DFT results

| compound | space group | system | theory | remark | result | experiment |
|---|---|---|---|---|---|---|
| cubic SnV2O7 | Pa-3 | - | DFT (r2SCAN) | has imaginary modes | most negative phonon frequency -32 cm^-1; ω_max 1056 cm^-1 | - |
| orthorhombic Y2GaS | Cmcm | - | DFT (r2SCAN) | - | unscreened Drude ħω_p 3.25 eV; minimum principal-axis bare plasma energy ħω_p,min 2.62 eV; energy of the lowest-lying plasmon 16.22 eV; plasmonic quality factor −ε1/ε2 at 633 nm 0.11; solar absorptance at zero transmittance 50 %; light transmittance τv of a 10 nm layer 43 % | - |
| triclinic CaMn3GaAl7Te16 | P1 | - | hybrid DFT (HSE06) | - | net spin moment 0.0 Bohr magnetons per atom | - |
| monoclinic Cs2CeCu2Se4 | C2/m | - | r2SCAN+rVV10 | - | b-axis electron effective mass 7.3 mₑ | - |
| triclinic BaCu2GeSeS3 | P1 | - | DFT (r2SCAN) | - | refractive index for light polarized at θ = 65° from z and φ = −31° from x 2.396; refractive index for light polarized at θ = 26° from z and φ = 156° from x 2.435; refractive index for light polarized at θ = 87° from z and φ = 60° from x 2.615 | - |
| MgTi8O16 | P1 | - | r2SCAN+U | - | saturation magnetization 0.086 T | - |
| AlxGa1−xN (x = 0.5)/AlxGa1−xN (x = 0.625) heterojunction on Al0.9375Ga0.0625N(0001) | - | - | HSE06+SOC | - | conduction band offset ΔEc (positive if lower in the first layer) 0.180 eV; calculated Eg(first layer) 4.360 eV; calculated Eg(second layer) 4.683 eV | - |
| amorphous Si48N40C12 at 2.466 g/cm³ | - | - | DFT (r2SCAN) | a learned potential made the glass | static dielectric constant ε0 9.368 | - |
| monoclinic ScZr3P4 | P2/c | - | DFT (r2SCAN) | - | R at λ = 450 nm 38 %; R at λ = 550 nm 35 %; R at λ = 633 nm 34 %; R at λ = 650 nm 35 % | - |
| monoclinic KGe5Br11 | C2/m | - | r2SCAN+rVV10 | - | energy above the hull (EAH) 82 meV atom⁻¹; E_coh 2.86 eV/atom; ρ_calc 3.92 g/cc | - |
| hexagonal KAgSO4 | P6_3 | - | DFT (r2SCAN) | - | energy above the hull (EAH) 29 meV atom⁻¹; E_coh 4.06 eV/atom; ρ_calc 3.57 g/cc | - |
| orthorhombic Ti2S | Pnnm | - | DFT (r2SCAN) | - | closest Ti–S contact distance 2.43 Å | - |
| m-ZrO2 | - | - | DFT (r2SCAN) | - | energy above the hull (EAH) 0.0 meV atom⁻¹; E_coh 7.53 eV/atom; ρ_calc 5.78 g/cc | cohesive energy = 7.59 eV per atom (atomization enthalpy at 298 K, from measured heats, thermochemical cycle), density = 5.73 g/cm³ (monoclinic) |
| cubic TaMoMn4 | F-43m | - | DFT (r2SCAN) | - | N(EF) with SOC 0.97 per eV per atom | - |
| GdAgGe | P-62m | - | DFT (r2SCAN) | - | bulk modulus B0 88 GPa | - |
| orthorhombic ErWB4 | Pbam | temperature: 300 | hybrid DFT (HSE06) | - | κph at room temperature along the most thermally conductive direction, from the BTE at the HSE06 level 46.31 W/(m·K); mean phonon thermal conductivity κph at room temperature for isotopically pure material (Boltzmann transport, HSE06) 44.53 W/(m·K); relative contribution of four-phonon processes to the scattering of heat-carrying modes at room temperature, from the Boltzmann transport equation with HSE06 2.3 %; phonon MFP at 50% of cumulative κL at room temperature from the HSE06 Boltzmann transport equation 271.6 nm; HSE06 lattice thermal conductivity in the a direction at room temperature from the phonon BTE 40.09 W/(m·K); κph,b (300 K, HSE06 BTE) 34.62 W/(m·K) | - |
| Co-åkermanite (Ca2CoSi2O7) | - | - | r2SCAN+U | - | ΔHf -3.0 eV/atom | - |
| monoclinic KNBr | C2/m | - | r2SCAN+rVV10 | - | energy above the hull (EAH) 53 meV atom⁻¹; E_coh 3.68 eV/atom; ρ_calc 2.39 g/cc | - |
| Tm5Ru2 | C2/c | (100) surface | DFT (r2SCAN) | - | workfunction 2.6 eV | - |
| monoclinic ordered Mg1.5Zn0.5Au3 | P2_1/m | - | DFT (r2SCAN) | - | cell volume per atom 17 A^3/atom | - |
| orthorhombic Ba2WPN5 | Pmc2_1 | - | DFT (r2SCAN) | - | net spin moment 0.0 Bohr magnetons per atom | - |
| monoclinic MnGeO4 | P2/c | - | hybrid DFT (HSE06) | - | calculated direct gap Eg^dir 3.05 eV; calculated band gap including spin-orbit coupling 2.96 eV | - |
| orthorhombic CoNiAl3 | Imm2 | biaxial ε∥ = -1%, (100) plane | PET-OMat-S (machine-learned potential) | - | cell volume per atom 13 A^3/atom | - |
| orthorhombic NaBH4 | Pnma | - | DFT (r2SCAN) | - | modulus of elasticity in shear 13.0 GPa; E-modulus 32.5 GPa; Poisson's coefficient ν 0.25; ρ_calc 1.18 g/cc; bulk modulus 21.7 GPa; universal anisotropy 0.05 | NaBH4 (Fm-3m): density = 1.08 g/cm³, bulk modulus = 15 GPa |